Computed values

crystal, symmetry, functional, remark, result
tetragonal Bi1 Pd2, "I4/mmm, #139", r²SCAN, -, unit cell volume (6 atoms) 111.7 Å³
hexagonal C1 Ti1, "P63/mmc, #194", GGA-PBE, -, conventional cell volume 48.55 Å³; number of formula units Z 2; volume per atom 12.14 Å³
cubic ordered Ge0.125Si0.875, "P-43m, #215", GGA-PBE, -, unit cell volume (8 atoms) 166.3 Å³; volume per atom 20.78 Å³
monoclinic B6 Co1 Mo6 Ni1, "C2/m, #12", GGA-PBEsol, -, unit cell volume (Z = 2) 282.4 Å³
trigonal C1 Ga1 Ta1 Ti1, "P-3m1, #164", HISS, -, cell volume V 109.2 Å³; number of atoms in the cell 8
orthorhombic ordered Si0.5Sn0.5, "Pmna, #53", r2SCAN+rVV10, -, unit cell volume (8 atoms) 210.6 Å³
cubic Ho1 S1, "Fm-3m, #225", r2SCAN+rVV10, -, unit cell volume 162.6 Å³; number of atoms in the cell 8
orthorhombic Cd1 Pt1 Rh2, "Cmmm, #65", HSE, -, unit cell volume (Z = 2) 120.9 Å³; volume per atom 15.11 Å³
tetragonal Al4 Mo31 Rh5, "P4/nmm, #129", r²SCAN, -, volume of the unit cell 1215 Å³; number of atoms in the cell 80
monoclinic Cl1 H1 K2 O1, "P21/m, #11", GGA-PBEsol, -, cell volume 205.3 Å³; number of formula units Z 2; volume per atom 20.53 Å³
Ca2Ti3O8, C2/m, GGA-PBEsol, -, volume of the unit cell 315.4 Å³; number of atoms in the cell 26
HfTaN2, C2/m, GGA-PBEsol, -, unit cell volume (Z = 6) 268.1 Å³; volume per atom 11.17 Å³
orthorhombic Rh5 Ru1 Ti6, "Immm, #71", r²SCAN, -, unit cell volume 353.3 Å³; number of formula units Z 2; volume per atom 14.72 Å³
tetragonal As1 Cu1 Ga2 Se2, "I-4m2, #119", r2SCAN+rVV10, -, unit cell volume 262.3 Å³; number of atoms in the cell 12
Tl2Pb3HfSe6, C2/m, r2SCAN+rVV10, -, cell volume V (Z = 2) 685.0 Å³
monoclinic Cd4 Se1 Sn3 Te6, "C2/m, #12", r²SCAN, -, volume of the conventional unit cell 813.8 Å³; number of atoms in the cell 28
silver subfluoride (Ag2F), "P-3m1, #164", GGA-PBEsol, -, unit-cell volume (3 atoms) 43.11 Å³
LiYO2, P4/nmm, DFT-LDA, -, cell volume (Z = 2) 94.61 Å³
Cd2SeTe, P3m1, GGA-PBEsol, -, conventional cell volume 124.3 Å³; number of formula units Z 1; volume per atom 31.09 Å³
VNBr, Cmmm, GGA-PBE, -, conventional cell volume 183.6 Å³; number of formula units Z 4
orthorhombic Ni2 O3, "Cmcm, #63", r²SCAN, -, cell volume 174.9 Å³; number of atoms in the cell 20
Sc3PdAl3Si2, P-62m, PET-OMAD-S (machine-learned potential), -, unit cell volume 151.4 Å³; number of formula units Z 1
tetragonal Mg1 S2 Zn1, "I-42d, #122", r2SCAN+rVV10, -, cell volume 334.4 Å³; number of formula units Z 4; volume per atom 20.90 Å³
orthorhombic Al4 Ge2 Mn3, "Fdd2, #43", r²SCAN, -, unit cell volume (Z = 8) 1018 Å³; volume per atom 14.14 Å³
wurtzite InSb, -, DFT-LDA, -, cell volume 134.8 Å³; number of atoms in the cell 4
TaPd3, Pm-3m, PET-OMat-S (machine-learned potential), -, unit-cell volume 62.77 Å³; number of atoms in the cell 4
tetragonal Co1 W1, "P4/mmm, #123", PET-OMat-S (machine-learned potential), -, conventional cell volume 26.33 Å³; number of atoms in the cell 2; volume per atom 13.17 Å³
A15 Nb3Ir, -, PET-OMat-S (machine-learned potential), -, volume of the unit cell 138.7 Å³; number of formula units Z 2; volume per atom 17.33 Å³
Ba2Se3, I41md, GGA-PBEsol, -, cell volume V (20 atoms) 612.6 Å³; volume per atom 30.63 Å³
tetragonal Se3 W1, "P4/nmm, #129", GGA-PBE, doubtful, unit cell volume 304.6 Å³; number of atoms in the cell 8
defect chalcopyrite ZnAl2Te4, -, HSE06+D3, -, volume of the unit cell 406.1 Å³; number of atoms in the cell 14; volume per atom 29.01 Å³
rhombohedral Ge1 K1 P1, "R3m, #160", GGA-PBEsol, -, cell volume V (hexagonal axes) 222.2 Å³; number of atoms in the cell 9; volume per atom 24.69 Å³